{"compound": "AgCd2GaO4", "space_group": "I-42m", "method": "r2SCAN meta-GGA", "elastic constant (C11) [GPa]": 139, "elastic constant (C12) [GPa]": 117, "elastic constant (C13) [GPa]": 100, "elastic constant (C33) [GPa]": 96.3, "elastic constant (C44) [GPa]": 25.0, "elastic constant (C66) [GPa]": 30.6}
{"compound": "VF3·2H2O", "space_group": "P21/c", "method": "r2SCAN+U+rVV10", "elastic constant (C46) [GPa]": -0.5}
{"compound": "ordered Mg1.5Zn0.5Au", "space_group": "Cmmm", "method": "r2SCAN meta-GGA", "elastic constant (C11) [GPa]": 138, "elastic constant (C12) [GPa]": 26.3, "elastic constant (C13) [GPa]": 72.8, "elastic constant (C22) [GPa]": 135, "elastic constant (C23) [GPa]": 70.5, "elastic constant (C33) [GPa]": 99.7}
{"compound": "GePt5Sb", "space_group": "P4/mmm", "method": "r2SCAN meta-GGA", "elastic constant (C11) [GPa]": 228, "elastic constant (C12) [GPa]": 199, "elastic constant (C13) [GPa]": 168, "elastic constant (C33) [GPa]": 248, "elastic constant (C44) [GPa]": 13.3, "elastic constant (C66) [GPa]": 104}